Calculated properties

r2SCAN predicts that orthorhombic ScAlN2 [Pmc21] has a me* along c of 1.3 m₀, an effective mass of electrons along the crystallographic b axis of 2.0 m₀ and an electron effective mass along [100] of 3.0 m₀. r2SCAN+rVV10 predicts that monoclinic Ca3Pm2UAs6 [C2/m] has an effective mass of electrons along the crystallographic b axis of 9.8 m₀, a conduction-band effective mass at 6° from the a axis of 12 m₀ and an electron effective mass at 6° from the normal to the ab plane of 15 m₀. r2SCAN+rVV10 predicts that trigonal TlCaBiCl6 [P-31c] has a mn* parallel to the (001) plane of 1.6 m₀ and a me* along c of 1.4 m₀. r2SCAN+rVV10 gives trigonal LaPrGeCl2 [P3m1] a mn* parallel to the (001) plane of 0.28 m₀ and a me* along c of 0.65 m₀. r2SCAN+U+rVV10 gives rhombohedral Ni2Ge(BO3)2 [R-3] a mn* parallel to the (001) plane of 9.6 m₀ and a me* along c of 24 m₀. r2SCAN+rVV10 gives orthorhombic PtPTe [Pbcn] a me* along c of 0.45 m₀, an effective mass of electrons along the crystallographic b axis of 2.0 m₀ and an electron effective mass along [100] of 3.1 m₀. r2SCAN predicts that RhSnSbO6 [P42nm] has a mn* parallel to the (001) plane of 0.43 m₀ and a me* along c of 0.54 m₀. r2SCAN predicts that monoclinic BaAlH4I [C2/m] has an effective mass of electrons along the crystallographic b axis of 0.48 m₀, an electron effective mass at 8° from the c axis of 0.49 m₀ and an electron mass in a direction 8° away from the perpendicular to the b–c plane of 2.4 m₀. r2SCAN+rVV10 predicts that monoclinic TlUOBr4 [C2/m] has an electron mass in a direction 3° away from the perpendicular to the b–c plane of 16 m₀, an effective mass of electrons along the crystallographic b axis of 18 m₀ and an electron effective mass at 3° from the c axis of 28 m₀. r2SCAN+rVV10 predicts that Tl3LaNp2Se6 [C2/m] has an electron effective mass along [100] of 0.42 m₀, an effective mass of electrons along the crystallographic b axis of 0.52 m₀ and an electron effective mass perpendicular to the ab plane of 2.6 m₀. r2SCAN predicts that Ba3Hf2O5S2 [I4/mmm] has a mn* parallel to the (001) plane of 0.71 m₀ and a me* along c of 0.88 m₀. r2SCAN predicts that orthorhombic Ce2AcNpO8 [Pmmm] has an effective mass of electrons along the crystallographic b axis of 5.8 m₀, a me* along c of 6.2 m₀ and an electron effective mass along [100] of 10 m₀.